| Formula | Space group | Theory | Result |
|---|---|---|---|
| In3Al3P5N | P3m1, no. 156 | GFN1-xTB (tight binding) | unit cell volume 267.7 Å³; number of formula units Z 1 |
| C10H10CuN2O6P2 | P-1, no. 2 | r2SCAN+rVV10 | unit-cell volume (Z = 2) 633.6 Å³ |
| Na4PaHf3S8 | R-3m | DFT (r2SCAN) | volume of the unit cell (hexagonal axes, 48 atoms) 968.2 Å³ |
| Zn4Ta2O9 (zinc tantalum oxide) | Pbcn, no. 60 | DFT (r2SCAN) | unit-cell volume (60 atoms) 660.6 Å³; volume per atom 11.01 Å³ |
| intermetallic IrCu3Al5 | Imm2, no. 44 | DFT-PBEsol | unit cell volume 261.0 Å³; number of atoms in the cell 18 |
| magnesium hexafluorotitanate | P-31c, no. 163 | PET-MAD-S 1.6 (machine-learned potential) | cell volume (Z = 2) 194.0 Å³ |
| KScHf2O6 (potassium scandium hafnium oxide) | I-42m, no. 121 | DFT-PBEsol | unit-cell volume 251.1 Å³; number of formula units Z 2; volume per atom 12.55 Å³ |
| intermetallic Zr4CoPd | I422, no. 97 | DFT (LDA) | conventional cell volume (12 atoms) 217.4 Å³ |
| Zr32IrTe31 (zirconium iridium telluride) | Cm, no. 8 | DFT (r2SCAN) | volume of the unit cell 3163 Å³; number of atoms in the cell 128 |
| barium zinc tantalate | P-3m1, no. 164 | DFT (r2SCAN) | cell volume V (15 atoms) 206.1 Å³; volume per atom 13.74 Å³ |
| SiGe | Pnma, no. 62 | MACE-MPA-0 (machine-learned potential) | volume of the conventional unit cell 174.9 Å³; number of formula units Z 4 |
| Zr36Au17C18S | P-6m2, no. 187 | DFT (r2SCAN) | volume of the conventional unit cell 1220 Å³; number of atoms in the cell 72 |
| LiAgZnSiO4 | I-4, no. 82 | DFT (r2SCAN) | cell volume 183.0 Å³; number of formula units Z 2; volume per atom 11.44 Å³ |
| AgCuAl | P21/m | MACE-MPA-0 (machine-learned potential) | unit cell volume (Z = 2) 89.02 Å³ |
| 2H-gallium arsenide | - | SCAN | volume of the unit cell (Z = 2) 90.76 Å³ |
| intermetallic AlCo | P4/mmm, no. 123 | PET-OMat-S (machine-learned potential) | volume of the conventional unit cell 23.18 Å³; number of atoms in the cell 2 |
| intermetallic TbAl4 | Imma, no. 74 | DFT (r2SCAN) | unit-cell volume (20 atoms) 376.8 Å³; volume per atom 18.84 Å³ |
| LaPtAs (lanthanum platinum arsenide) | I4/mmm, no. 139 | DFT-PBE | unit cell volume 270.8 Å³; number of formula units Z 4 |
| CoNi3B2 (cobalt nickel boride) | Fmm2, no. 42 | PET-OMat-S (machine-learned potential) | unit cell volume (Z = 4) 208.5 Å³ |
| LaIrO3 (lanthanum iridium oxide) | Cmcm, no. 63 | DFT (r2SCAN) | unit-cell volume (20 atoms) 250.6 Å³ |
| Fe9Ti3O16 | Pnnm | r2SCAN+U | volume of the conventional unit cell 619.4 Å³; number of formula units Z 2 |
| Li2Ga2S3Te | C2, no. 5 | DFT (r2SCAN) | unit-cell volume 354.4 Å³; number of formula units Z 2 |
| Rb2TeO4 | I4/mmm | r2SCAN+D3(BJ) | conventional cell volume (Z = 2) 222.3 Å³ |
| MoAl | P4/nmm | r2SCAN+SOC | unit-cell volume 60.90 Å³; number of atoms in the cell 4 |